Computed values

With TASK, we obtain for Cs$_2$LiAlCl$_6$ in P-3m1, #164 a calculated excess of the least direct gap over the band gap in TASK of 0.00 eV.

With TASK, we obtain for Rb$_2$S$_3$ in Cmc2$_1$, #36 a calculated excess of the least direct gap over the band gap in TASK of 0.04 eV.